{"compound": "BiCu3Al4O12", "space_group": "Im-3", "system": "neutral O vacancy, O-rich", "method": "r2SCAN meta-GGA", "formation energy [eV]": 2.64}
{"compound": "AuBa₂Ga₃", "space_group": "Fmmm", "method": "r2SCAN meta-GGA", "electron occupation of the 5p subshell per barium atom": 6.0, "occupied Ba 5p band center relative to the Fermi level [eV]": -13.76, "electron occupation of the 5d subshell per gold atom": 9.7, "occupied Au 5d band center relative to the Fermi level [eV]": -4.60, "electron occupation of the 4s subshell per gallium atom": 1.3, "occupied Ga 4s band center relative to the Fermi level [eV]": -6.15}
{"compound": "Al₆LaNi", "space_group": "P4/mmm", "method": "r2SCAN meta-GGA", "DOS at the Fermi level [per eV per atom]": 0.22}
{"compound": "Ag₂CdSSe₃Sn", "space_group": "Cm", "system": "CB electrons", "method": "r2SCAN + SOC", "remark": "The undoped crystal's own electrons and holes change the coefficient by 10 μV/K or more up to 10¹⁸ per cm³ at 600 K and up to 10¹⁹ at 900 K, and the second set's often at heavier doping and lower temperature too. Those values hang on the gap, and on giving electrons and holes the same relaxation time. r2SCAN usually makes a gap too narrow. HSE06 gives these bands a gap of 0.81 eV", "thermopower S with 1e+18 carriers/cm³ at 900 K [μV/K]": -122, "thermopower S with 1e+19 carriers/cm³ at 900 K [μV/K]": -141, "thermopower S with 1e+20 carriers/cm³ at 900 K [μV/K]": -72}
{"compound": "V6Ni16Si7", "space_group": "Fm-3m", "method": "r2SCAN meta-GGA", "zz component of the V electric-field-gradient tensor in its principal axis system [×10²¹ V/m²]": 4.06, "(V_xx − V_yy)/V_zz at the V site": 0.27, "absolute value of eQV_zz/h at the vanadium nucleus [MHz]": 5.10, "highest V NQR frequency [MHz]": 1.08}
{"compound": "CdMgO₃Zn", "space_group": "P2₁/m", "method": "PET-OMAD-S (machine-learned potential)", "isotropic shear modulus μ (Hill approximation) [GPa]": 58.14, "VRH Young's modulus [GPa]": 155.2, "Hill-averaged Poisson ratio": 0.335, "polycrystalline longitudinal elastic wave velocity v_l [km/s]": 6.015, "speed of sound (shear waves, polycrystal) [km/s]": 2.997, "θ_D^el [K]": 454.4}
{"compound": "Mo₆PaS₈", "space_group": "R3̄", "method": "r2SCAN meta-GGA", "energy above hull (E_hull) [meV per atom]": 0.0, "cohesive energy of the solid [eV atom⁻¹]": 5.27, "ρ [g/cc]": 6.49, "formation energy E_f calculated with spin–orbit coupling (SOC) [eV atom⁻¹]": -1.016}
{"compound": "Ag₃Au₇Zn₂", "space_group": "P2/m", "method": "r2SCAN meta-GGA", "mean Bader basin volume V_Bader of Ag [Å^3]": 16.4, "mean Bader basin volume V_Bader of Au [Å^3]": 19.7, "mean Bader basin volume V_Bader of Zn [Å^3]": 12.3}